First-principles data

r²SCAN gives In2VTi3 (space group P-3m1) a normalized volume derivative of the magnetic moment, (V/M)(dM/dV) of 4.11 and a bulk modulus under hydrostatic loading of 95.7 GPa. r²SCAN predicts that CoFeY (space group P-6m2) has a normalized volume derivative of the magnetic moment, (V/M)(dM/dV) of 1.06 and a bulk modulus under hydrostatic loading of 103 GPa.